Simulation summary

| crystal | symmetry | case | theory | remark | result |
|---|---|---|---|---|---|
| apatite-type Sr₅(AsO₄)₃F | - | holes in the valence band | HSE06 + SOC | The holes are so heavy that they may hop rather than move in bands, which the calculation assumes | Seebeck coefficient at 300 K (doping 1e+18 per cm³) 743 μV/K; Seebeck coefficient at 300 K (doping 1e+19 per cm³) 545 μV/K; Seebeck coefficient at 300 K (doping 1e+20 per cm³) 347 μV/K; Seebeck coefficient at 300 K (doping 1e+21 per cm³) 159 μV/K |
| hexagonal SrAgP | P6₃/mmc, #194 | holes in the valence band | r2SCAN + SOC | The undoped crystal's own electrons and holes change the coefficient by 10 μV/K or more up to 10¹⁸ per cm³ at 600 K and up to 10¹⁹ at 900 K, and the second set's often at heavier doping and lower temperature too. Those values hang on the gap, and on giving electrons and holes the same relaxation time. r2SCAN usually makes a gap too narrow. HSE06 gives these bands a gap of 0.89 eV | Seebeck coefficient at 300 K (doping 1e+18 per cm³) 370 μV/K; Seebeck coefficient at 300 K (doping 1e+19 per cm³) 191 μV/K; Seebeck coefficient at 300 K (doping 1e+20 per cm³) 61 μV/K |